HI (hydrogen iodide) (space group P-4, no. 81) / r²SCAN+rVV10 / unit cell volume 227.2 Å³ / number of formula units Z 4
NiAlAtO6 (space group P42nm) / r²SCAN+U / unit cell volume 193.3 Å³ / number of formula units Z 2